{"formula": "monoclinic BiSbSe₄", "sg": "C2/m", "xc": "r²SCAN+rVV10", "ρ_calc [g/cm³]": 6.46, "energy above the lowest-energy combination of other phases [meV atom⁻¹]": 14, "crystal binding energy relative to isolated atoms [eV atom⁻¹]": 2.98}